When BiVSe4 (Cm) is calculated with SCAN, the volume of the unit cell is 303.5 Å³ and the number of formula units Z is 2.
We ran r²SCAN on ErPtCu4 (R3m) and found that its volume of the unit cell (hexagonal axes, Z = 3) is 265.9 Å³.
When PbCd6O8 (Fm-3m) is calculated with r²SCAN, the volume of the unit cell is 836.4 Å³ and the number of atoms in the cell is 60.
We ran r²SCAN on ScFe2B2 (I4/mmm) and found that its volume of the unit cell is 104.1 Å³ and its number of atoms in the cell is 10.
We ran AM05 on TiPd (R-3m) and found that its volume of the unit cell (hexagonal axes, 6 atoms) is 91.04 Å³ and its volume per atom is 15.17 Å³.
When Ruddlesden-Popper Ba2ZrO4 (I4/mmm) is calculated with r²SCAN, the volume of the unit cell (Z = 2) is 237.3 Å³.
We ran r2SCAN+D4 on HCl3O5 (P1) and found that its volume of the unit cell is 159.5 Å³, its number of formula units Z is 1 and its volume per atom is 17.72 Å³.
We ran rev-vdW-DF2 on SnPtS3Se (Pm) and found that its volume of the unit cell (Z = 1) is 128.8 Å³.
When Pd5As2Se8 (C2/c) is calculated with r2SCAN+rVV10, the volume of the unit cell (60 atoms) is 1294 Å³.
We ran MACE-MPA-0 (machine-learned potential) on Fe2PtNi (Pmmm) and found that its volume of the unit cell is 51.48 Å³ and its number of atoms in the cell is 4.
When Ca3SiO (Imma) is calculated with MS1, the volume of the unit cell is 427.0 Å³, the number of atoms in the cell is 20 and the volume per atom is 21.35 Å³.
We ran PBEsol on Tl2WBr6 (Fm-3m) and found that its volume of the unit cell is 1040 Å³ and its number of atoms in the cell is 36.
We ran r2SCAN+rVV10 on pyrite-type ruthenium disulfide (Pa-3) and found that its volume of the unit cell is 177.2 Å³ and its number of atoms in the cell is 12.
We ran r²SCAN on strontium selenogallate (Cccm) and found that its volume of the unit cell (Z = 4) is 762.0 Å³.
When half-Heusler MgCuSn is calculated with r²SCAN, the volume of the unit cell (Z = 4) is 235.8 Å³.
When C14H10BrNO2 (Cc) is calculated with r2SCAN+rVV10, the volume of the unit cell is 1192 Å³ and the number of formula units Z is 4.
When Sc4CPb2 (I4/mmm) is calculated with PBEsol (remark: doubtful: it relaxed to a cell whose proportions differ from the given one's by over 8%), the volume of the unit cell is 294.4 Å³, the number of formula units Z is 2 and the volume per atom is 21.03 Å³.
We ran HSE06 on CoPdGe2Si2 (R-3m) and found that its volume of the unit cell (hexagonal axes) is 270.4 Å³ and its number of formula units Z is 3.
We ran PBEsol on HgCdSe2 (R3m) and found that its volume of the unit cell (hexagonal axes, 12 atoms) is 343.5 Å³ and its volume per atom is 28.63 Å³.
We ran rVV10 on C6H14Fe2N4O4Te2 (P-1) and found that its volume of the unit cell (Z = 1) is 375.7 Å³.
We ran SCAN on Tl2Ba2CaCu2O8 (I4/mmm) and found that its volume of the unit cell is 441.9 Å³ and its number of formula units Z is 2.
When GeSi3O8 (P3) is calculated with rigid-ion Morse (force field), the volume of the unit cell is 211.5 Å³ and the number of formula units Z is 1.
We ran PBEsol on Ti3Ga2 (C2/m) and found that its volume of the unit cell is 155.7 Å³, its number of atoms in the cell is 10 and its volume per atom is 15.57 Å³.
When CaIn5O8 (F-43m) is calculated with r²SCAN, the volume of the unit cell is 803.5 Å³ and the number of formula units Z is 4.